[r²SCAN with HSE06 band edges] Sr₃P₆O₆N₈ (P3̄, #147), Oᵢ: number of unpaired electrons in the +2 charge state = 0.00, number of unpaired electrons in the +1 charge state = 1, number of unpaired electrons in the -1 charge state = 1, number of unpaired electrons in the -2 charge state = 0.00